{"compound": "CuAsO", "space_group": "Pnma", "method": "SevenNet-l3i5 (machine-learned potential)", "unit cell volume [Å³]": 178.3, "number of atoms in the cell": 12}
{"compound": "Ni2MoWGe4Si4", "space_group": "C222", "method": "PET-OMat-S (machine-learned potential)", "unit cell volume [Å³]": 344.5, "number of formula units Z": 2, "volume per atom [Å³]": 14.35}
{"compound": "molybdic oxide", "space_group": "Cmcm", "method": "optB88-vdW", "unit cell volume [Å³]": 204.7, "number of atoms in the cell": 16}
{"compound": "Tl2TeBr6", "space_group": "P4/mnc", "method": "SCAN", "unit cell volume (Z = 2) [Å³]": 600.3}